Calculated properties

At the r2SCAN meta-GGA level, Pd2CuAg2 (C2/c) shows an electrons per atom (filled shells, Pd 4d) of 9.5, a band centre from the Fermi level (filled shells, Pd 4d) of -2.28 eV, an electrons per atom (filled shells, Cu 3d) of 9.8, a band centre from the Fermi level (filled shells, Cu 3d) of -2.12 eV, an electrons per atom (filled shells, Ag 4d) of 9.9 and a band centre from the Fermi level (filled shells, Ag 4d) of -4.58 eV. According to r2SCAN+U, bustamite-type CaFeSi2O6 has an electrons per atom (filled shells, Fe 3d) of 6.2, a band centre from the valence band top (filled shells, Fe 3d) of -3.35 eV, an electrons per atom (filled shells, Si 3p) of 0.9, a band centre from the valence band top (filled shells, Si 3p) of -6.43 eV, an electrons per atom (filled shells, O 2p) of 5.2 and a band centre from the valence band top (filled shells, O 2p) of -4.69 eV. At the r2SCAN+U level, NiP2O7 (P-1) shows an electrons per atom (filled shells, Ni 3d) of 7.9, a band centre from the valence band top (filled shells, Ni 3d) of -3.99 eV, an electrons per atom (filled shells, P 3p) of 1.1, a band centre from the valence band top (filled shells, P 3p) of -5.34 eV, an electrons per atom (filled shells, O 2p) of 4.9 and a band centre from the valence band top (filled shells, O 2p) of -3.03 eV. According to r2SCAN+rVV10, CsRb2SbCl6 (R3) has an electrons per atom (filled shells, Cs 5p) of 6.0, a band centre from the valence band top (filled shells, Cs 5p) of -6.97 eV, an electrons per atom (filled shells, Rb 4p) of 6.0, a band centre from the valence band top (filled shells, Rb 4p) of -9.51 eV, an electrons per atom (filled shells, Sb 5s) of 2.0 and a band centre from the valence band top (filled shells, Sb 5s) of -6.86 eV. According to r2SCAN meta-GGA, Sc6PtP2Se3 (C2/m) has an electrons per atom (filled shells, Se 4p) of 4.8 and a band centre from the Fermi level (filled shells, Se 4p) of -4.56 eV. According to r2SCAN+rVV10, BaAg2SiTe2S2 (C2) has an electrons per atom (filled shells, Ag 4d) of 9.9, a band centre from the valence band top (filled shells, Ag 4d) of -4.22 eV, an electrons per atom (filled shells, Ba 5p) of 6.0, a band centre from the valence band top (filled shells, Ba 5p) of -13.53 eV, an electrons per atom (filled shells, Si 3p) of 2.3 and an electrons per atom (filled shells, Te 5s) of 1.8. According to r2SCAN meta-GGA, Nb2Ni3Pt4 (C2/m) has an electrons per atom (filled shells, Nb 4d) of 4.2, a band centre from the Fermi level (filled shells, Nb 4d) of -3.27 eV, an electrons per atom (filled shells, Ni 3d) of 8.8, a band centre from the Fermi level (filled shells, Ni 3d) of -1.59 eV, an electrons per atom (filled shells, Pt 5d) of 8.9 and a band centre from the Fermi level (filled shells, Pt 5d) of -3.98 eV. According to r2SCAN+U, CsCeMnO3 (Cmcm) has an electrons per atom (filled shells, Cs 5p) of 5.9, a band centre from the valence band top (filled shells, Cs 5p) of -10.32 eV, an electrons per atom (filled shells, Ce 5d) of 1.3, a band centre from the valence band top (filled shells, Ce 5d) of -4.73 eV, an electrons per atom (filled shells, Ce 4f) of 1.2 and a band centre from the valence band top (filled shells, Ce 4f) of -0.41 eV. At the r2SCAN meta-GGA level, Ti2RhPdCu2Al2 (P-4m2) shows an electrons per atom (filled shells, Ti 3d) of 2.9, a band centre from the Fermi level (filled shells, Ti 3d) of -2.20 eV, an electrons per atom (filled shells, Rh 4d) of 8.4, a band centre from the Fermi level (filled shells, Rh 4d) of -3.22 eV, an electrons per atom (filled shells, Pd 4d) of 9.2 and a band centre from the Fermi level (filled shells, Pd 4d) of -4.13 eV. At the r2SCAN+U level, BiCrSbO6 (P42nm) shows an electrons per atom (filled shells, Sb 5s) of 0.7, a band centre from the valence band top (filled shells, Sb 5s) of -9.27 eV, an electrons per atom (filled shells, Sb 5p) of 1.1, a band centre from the valence band top (filled shells, Sb 5p) of -5.94 eV, an electrons per atom (filled shells, O 2p) of 5.0 and a band centre from the valence band top (filled shells, O 2p) of -3.81 eV. According to r2SCAN meta-GGA, Ba2BiGaO6 (R-3m) has an electrons per atom (filled shells, Ga 4s) of 0.5, a band centre from the valence band top (filled shells, Ga 4s) of -5.50 eV, an electrons per atom (filled shells, Ga 4p) of 0.7, a band centre from the valence band top (filled shells, Ga 4p) of -3.30 eV, an electrons per atom (filled shells, O 2p) of 5.1 and a band centre from the valence band top (filled shells, O 2p) of -1.67 eV. At the r2SCAN+U level, CaMg14MnO16 (P4/mmm) shows an electrons per atom (filled shells, Mn 3d) of 5.2, a band centre from the valence band top (filled shells, Mn 3d) of -2.49 eV, an electrons per atom (filled shells, O 2p) of 5.5 and a band centre from the valence band top (filled shells, O 2p) of -3.74 eV. At the r2SCAN meta-GGA level, EuAuIn (Pnma) shows an electrons per atom (filled shells, Eu 5d) of 1.6, a band centre from the Fermi level (filled shells, Eu 5d) of -2.91 eV, an electrons per atom (filled shells, Eu 4f) of 6.9, a band centre from the Fermi level (filled shells, Eu 4f) of -0.38 eV, an electrons per atom (filled shells, Au 5d) of 9.6 and a band centre from the Fermi level (filled shells, Au 5d) of -4.90 eV. According to r2SCAN meta-GGA, CrP4 (Cc) has an electrons per atom (filled shells, Cr 3d) of 5.3, a band centre from the Fermi level (filled shells, Cr 3d) of -2.38 eV, an electrons per atom (filled shells, P 3p) of 3.4 and a band centre from the Fermi level (filled shells, P 3p) of -4.94 eV. According to r2SCAN meta-GGA, LiGdCl4 (I41/a) has an electrons per atom (filled shells, Gd 5d) of 1.6, an electrons per atom (filled shells, Gd 4f) of 7.1, a band centre from the valence band top (filled shells, Gd 4f) of -3.59 eV, an electrons per atom (filled shells, Cl 3p) of 5.5 and a band centre from the valence band top (filled shells, Cl 3p) of -1.48 eV. According to r2SCAN+U, Na2TlPuCl8 (P2/m) has an electrons per atom (filled shells, Tl 6s) of 1.0, a band centre from the valence band top (filled shells, Tl 6s) of -6.90 eV, an electrons per atom (filled shells, Tl 6p) of 1.2, an electrons per atom (filled shells, Pu 6d) of 1.7, an electrons per atom (filled shells, Pu 5f) of 5.2 and a band centre from the valence band top (filled shells, Pu 5f) of -0.50 eV. According to r2SCAN+rVV10, IrAgBi6 (C2/m) has an electrons per atom (filled shells, Bi 6p) of 3.2 and a band centre from the Fermi level (filled shells, Bi 6p) of -2.87 eV. At the r2SCAN+rVV10 level, LaCuTe2 (P-421m) shows an electrons per atom (filled shells, Cu 3d) of 9.9, a band centre from the valence band top (filled shells, Cu 3d) of -1.67 eV, an electrons per atom (filled shells, La 5d) of 1.9, an electrons per atom (filled shells, La 4f) of 0.2, a band centre from the valence band top (filled shells, La 4f) of -1.29 eV and an electrons per atom (filled shells, Te 5s) of 1.7. According to r2SCAN meta-GGA, CaYAgSn (F-43m) has an electrons per atom (filled shells, Y 4d) of 2.2, a band centre from the Fermi level (filled shells, Y 4d) of -2.37 eV, an electrons per atom (filled shells, Ag 4d) of 9.8, a band centre from the Fermi level (filled shells, Ag 4d) of -5.29 eV, an electrons per atom (filled shells, Sn 5s) of 1.5 and a band centre from the Fermi level (filled shells, Sn 5s) of -7.86 eV. At the r2SCAN+rVV10 level, TlInCl3 (P-3) shows an electrons per atom (filled shells, Cl 3p) of 5.4 and a band centre from the valence band top (filled shells, Cl 3p) of -2.03 eV. At the r2SCAN meta-GGA level, La2MgO2Se2 (P-4m2) shows an electrons per atom (filled shells, La 5d) of 1.3, a band centre from the valence band top (filled shells, La 5d) of -2.81 eV, an electrons per atom (filled shells, La 4f) of 0.2, a band centre from the valence band top (filled shells, La 4f) of -1.98 eV, an electrons per atom (filled shells, O 2p) of 4.7 and a band centre from the valence band top (filled shells, O 2p) of -2.53 eV. According to r2SCAN+rVV10, Y2PI2 (P-3m1) has an electrons per atom (filled shells, Y 4d) of 2.1, an electrons per atom (filled shells, P 3p) of 4.0, a band centre from the Fermi level (filled shells, P 3p) of -3.37 eV, an electrons per atom (filled shells, I 5p) of 5.3 and a band centre from the Fermi level (filled shells, I 5p) of -4.21 eV. According to r2SCAN meta-GGA, Y3Pd2In (P4/mmm) has an electrons per atom (filled shells, In 5p) of 2.3 and a band centre from the Fermi level (filled shells, In 5p) of -2.05 eV. At the r2SCAN+U level, K2Np3O8(TeO3)2 (P-1) shows an electrons per atom (filled shells, Te 5s) of 1.3, a band centre from the valence band top (filled shells, Te 5s) of -8.07 eV, an electrons per atom (filled shells, Te 5p) of 1.9, a band centre from the valence band top (filled shells, Te 5p) of -4.12 eV, an electrons per atom (filled shells, O 2p) of 4.6 and a band centre from the valence band top (filled shells, O 2p) of -2.45 eV.